Compound	Symmetry	Case	Method	Remark	Result
2H-WSe2	P63/mmc	Mo on W's site next to N on Se's site	HSE	-	pair binding energy (Mo<sub>W</sub><sup>0</sup> + N<sub>Se</sub><sup>0</sup> -> (Mo<sub>W</sub>–N<sub>Se</sub>)<sup>0</sup>, isolated defects minus complex) -0.10 eV; pair binding energy (Mo<sub>W</sub><sup>0</sup> + N<sub>Se</sub><sup>-1</sup> -> (Mo<sub>W</sub>–N<sub>Se</sub>)<sup>-1</sup>, isolated defects minus complex) -0.12 eV
α-quartz silica	P3<sub>2</sub>21	N-C pair (N<sub>O</sub>–C<sub>O</sub>)	PBE0	C_O–N_O(+3) may not be converged; the host may rearrange around C_O–N_O(+3)	pair binding energy (C<sub>O</sub><sup>+2</sup> + N<sub>O</sub><sup>+1</sup> -> (C<sub>O</sub>–N<sub>O</sub>)<sup>+3</sup>, isolated defects minus complex) 3.11 eV
diamond cubic Si	Fd-3m	vacancy of Si next to interstitial Li	r²SCAN	the atom fills the vacancy; the host may rearrange around v_Si(-2)	pair binding energy (v<sub>Si</sub><sup>-2</sup> + Li<sub>i</sub><sup>+1</sup> -> (v<sub>Si</sub>–Li<sub>i</sub>)<sup>-1</sup>, isolated defects minus complex) 1.36 eV
cubic indium oxide	-	Mo-Mg pair (Mo<sub>In</sub>–Mg<sub>In</sub>)	PBE0	-	pair binding energy (Mg<sub>In</sub><sup>-1</sup> + Mo<sub>In</sub><sup>+3</sup> -> (Mg<sub>In</sub>–Mo<sub>In</sub>)<sup>+2</sup>, isolated defects minus complex) 1.22 eV; pair binding energy (Mg<sub>In</sub><sup>-1</sup> + Mo<sub>In</sub><sup>+2</sup> -> (Mg<sub>In</sub>–Mo<sub>In</sub>)<sup>+1</sup>, isolated defects minus complex) 0.86 eV
polar orthorhombic hafnium oxide	Pca2<sub>1</sub>	Si-Al pair (Si<sub>Hf</sub>–Al<sub>Hf</sub>)	r²SCAN	the host may rearrange around Al_Hf–Si_Hf(+2); the host may rearrange around Al_Hf(+1)	pair binding energy (Al<sub>Hf</sub><sup>+1</sup> + Si<sub>Hf</sub><sup>+1</sup> -> (Al<sub>Hf</sub>–Si<sub>Hf</sub>)<sup>+2</sup>, isolated defects minus complex) 0.82 eV
wurtzite GaN	P63mc	Be on Ga's site next to Mn on Ga's site	HSE	-	pair binding energy (p-type limit, E<sub>F</sub> = E<sub>v</sub>, isolated defects minus complex) 0.68 eV; pair binding energy (E<sub>F</sub> = E<sub>v</sub> + E<sub>g</sub>/2, isolated defects minus complex) 0.10 eV; pair binding energy (n-type limit, E<sub>F</sub> = E<sub>c</sub>, isolated defects minus complex) -0.44 eV; pair binding energy (neutral pair from neutral constituents, isolated defects minus complex) 1.03 eV
diamond-cubic germanium	-	S-Al pair (S<sub>Ge</sub>–Al<sub>Ge</sub>)	HSE	-	pair binding energy (Al<sub>Ge</sub><sup>-1</sup> + S<sub>Ge</sub><sup>+2</sup> -> (Al<sub>Ge</sub>–S<sub>Ge</sub>)<sup>+1</sup>, isolated defects minus complex) 1.17 eV; pair binding energy (Al<sub>Ge</sub><sup>-1</sup> + S<sub>Ge</sub><sup>+1</sup> -> (Al<sub>Ge</sub>–S<sub>Ge</sub>)<sup>0</sup>, isolated defects minus complex) 0.93 eV; pair binding energy (Al<sub>Ge</sub><sup>-1</sup> + S<sub>Ge</sub><sup>0</sup> -> (Al<sub>Ge</sub>–S<sub>Ge</sub>)<sup>-1</sup>, isolated defects minus complex) 0.77 eV
monoclinic zirconia	-	Sr-Sr pair (Sr<sub>Zr</sub>–Sr<sub>Zr</sub>)	HSE	the host may rearrange around Sr_Zr–Sr_Zr(0); the host may rearrange around Sr_Zr(+2)	pair binding energy (Fermi level at the host's own trapped hole's level, isolated defects minus complex) 0.70 eV